r²SCAN+rVV10 shifted to the HSE06 gap gives β-TeI a theoretical offset of the absorption onset above the band gap of 0.39 eV, an E_onset (direct absorption, α = 10/μm) of 2.02 eV, a coefficient of direct absorption for 589 nm light of 15 per μm and a theoretical maximum power conversion efficiency of a 0.5 μm thick solar cell from direct absorption of 20.9 %.
r2SCAN gives Ba3Pd4Sn2 (C2/m, monoclinic) an incompressibility of 54 GPa.